{"formula": "Cs3ScTa2O8", "sg": "P-3m1", "xc": "DFT-r2SCAN", "in-plane (ab) hole effective mass [m₀]": 4.3, "hole mass parallel to the c-axis [m₀]": 3.2}
{"formula": "B6PoO12", "sg": "R-3", "xc": "r²SCAN+rVV10", "compression modulus [GPa]": 63}
{"formula": "NaAuI6", "sg": "P-1", "xc": "DFT-HSE06", "calculated direct band gap [eV]": 1.63, "calculated band gap with SOC [eV]": 1.38, "calculated minimum direct band gap with spin-orbit coupling [eV]": 1.54}
{"formula": "La6GeTe5", "sg": "C2/m", "xc": "r²SCAN+rVV10", "compression modulus [GPa]": 59}